Simulation summary

Crystal	Space group	System	Functional	Remark	Surface energy [J m⁻²]
ordered Y₂AgGa₀.₅Al₀.₅(10-11) surface	R-3m, No. 166	terminated by half a plane of Al, with Y beneath	r²SCAN	-	1.32
L10 FeNi(110) surface	-	5.2 Å film	MEAM (force field)	-	2.09
Mn₂VS₄(001) surface	C2/m, No. 12	10.4 Å film	GGA-PBEsol	-	1.49
tetragonal V₂O(PO₄)	-	(001) surface, terminated by half a plane of V, with 2 O beneath	r²SCAN	-	1.22
Na4Li3Ba8AgTe8F8	P-42m	(113) surface	r2SCAN+rVV10	-	0.57
Y₂Mn₃Al(11-23) surface	R-3m, No. 166	-	r²SCAN	-	1.39
HgGa₄As₄S(11-20) surface	R3m, No. 160	HgGa₄As₄S-terminated, with HgGa₄As₄S beneath	r²SCAN	-	0.60
MgPb₄Se₅(100) surface	C2/m, No. 12	18.3 Å film	GGA-PBEsol	-	0.44
Nb48NiSi15	P1	(010) surface, no spin	r²SCAN	-	2.55
ZnMo₃O₇(10-11) surface	R3, No. 146	-	r²SCAN	-	1.16
Hf₂PdP₂(11-20) surface	P6₃/mmc, No. 194	7.8 Å film	rev-vdW-DF2	doubtful: it includes the strain energy of another functional's geometry	1.56
B₂AsP(100) surface	I-42d, No. 122	-	r²SCAN	-	1.83